Calculated properties

With r²SCAN, we obtain for CaRh2B2 [Fddd] an isochoric heat capacity (50 K) of 17.5 J/(mol K), an isochoric heat capacity (100 K) of 49.0 J/(mol K), an isochoric heat capacity (200 K) of 84.0 J/(mol K), an isochoric heat capacity (298 K) of 100.5 J/(mol K), an isochoric heat capacity (600 K) of 117.5 J/(mol K) and an isochoric heat capacity (1000 K) of 122.0 J/(mol K).
With r²SCAN, we obtain for tetragonal LaMg₂AuSn [I4mm] an energy above hull of 0.0 meV/atom, a cohesive energy of 3.49 eV/atom, a states at Fermi level of 0.39 per eV per atom, an unenhanced Sommerfeld coefficient of 4.60 mJ/(mol K²), a density of 6.73 g/cm³ and a formation energy with spin-orbit coupling of -0.697 eV/atom.
With r2SCAN, harmonic, at constant volume, we obtain for orthorhombic IrOs₂Te₆ [Pbca] a harmonic heat capacity at 298 K by r2SCAN of 214.2 J/(mol K).
Calculations on infinite-layer SrCuO2 [P4/mmm] (+2.4% uniaxial strain along [110]) with PBEsol+DMFT yield an electronic heat capacity coefficient γ of 2.568 mJ/(mol K²).
Calculations on a (100) slab of tetragonal WMo₂O₆ [P4₂/mnm] (4.9 Å film) with PBEsol+DMFT yield an electronic heat capacity coefficient γ of 25.650 mJ/(mol K²).
Calculations on tetragonal Ca₂Au₃Zn₅ [P4̄m2] with r²SCAN yield an energy above hull of 93 meV/atom, a cohesive energy of 2.59 eV/atom, a states at Fermi level of 0.37 per eV per atom, an unenhanced Sommerfeld coefficient of 8.7 mJ/(mol K²), a density of 8.52 g/cm³ and a formation energy with spin-orbit coupling of -0.417 eV/atom.
With r²SCAN, we obtain for hexagonal Hf₆RhTe₂ [P6̄2m] an energy above hull of 24 meV/atom, a cohesive energy of 5.93 eV/atom, a states at Fermi level of 0.50 per eV per atom, an unenhanced Sommerfeld coefficient of 10.53 mJ/(mol K²), a density of 12.62 g/cm³ and a formation energy with spin-orbit coupling of -0.574 eV/atom.
Calculations on τ7-Fe₂Al₃Si₃ with r²SCAN yield an isochoric heat capacity (50 K) of 17.6 J/(mol K), an isochoric heat capacity (100 K) of 68.8 J/(mol K), an isochoric heat capacity (200 K) of 140.0 J/(mol K), an isochoric heat capacity (298 K) of 168.0 J/(mol K), an isochoric heat capacity (600 K) of 191.2 J/(mol K) and an isochoric heat capacity (1000 K) of 196.0 J/(mol K).